formula & symmetry & method & result \\
\hline
Ca2PtGe & Amm2 & r2SCAN meta-GGA & ⟨q_Bader⟩(Ca) 1.38 e; ⟨q_Bader⟩(Pt) -1.77 e; ⟨q_Bader⟩(Ge) -0.99 e \\
Pr4(SeO3)2(SeO4)F6 & C2/c & r2SCAN meta-GGA & ⟨q_Bader⟩(Pr) 2.41 e; ⟨q_Bader⟩(Se) 2.39 e; ⟨q_Bader⟩(O) -1.19 e; ⟨q_Bader⟩(F) -0.82 e \\
MnFeCo14 & No. 65 & r2SCAN meta-GGA & ⟨q_Bader⟩(Mn) 0.47 e; ⟨q_Bader⟩(Fe) 0.25 e; ⟨q_Bader⟩(Co) -0.05 e \\
VNiAl & No. 63 & r2SCAN meta-GGA & ⟨q_Bader⟩(V) 0.46 e; ⟨q_Bader⟩(Ni) -1.80 e; ⟨q_Bader⟩(Al) 1.34 e \\